Simulation summary

At the the Bethe-Salpeter equation (on r²SCAN's bands) level, Ba2Ta2O7 (space group Cmcm, orthorhombic) shows a binding energy of the lowest singlet exciton by the Bethe-Salpeter equation of 0.462 eV, a height of the lowest singlet exciton above the lowest triplet of 27.6 meV, a best-polarised oscillator strength of the first bright exciton of 2.1 per nm³, a total oscillator strength of the first bright exciton of 0.69 per nm³, a separation of the lowest singlet from the first that isn't dark of 231 meV and a height of the first bright exciton above the lowest singlet of 394 meV. According to the Bethe-Salpeter equation (on r²SCAN's bands), C10H17 (space group P-1, triclinic) has a binding energy of the lowest singlet exciton by the Bethe-Salpeter equation of 0.856 eV, a height of the first bright exciton above the lowest singlet of 0.000 meV, a separation of the lowest singlet from the first that isn't dark of 0.000 meV, a total oscillator strength of the first bright exciton of 4.19 per nm³, a best-polarised oscillator strength of the first bright exciton of 12.6 per nm³ and a height of the lowest singlet exciton above the lowest triplet of 2081.5 meV.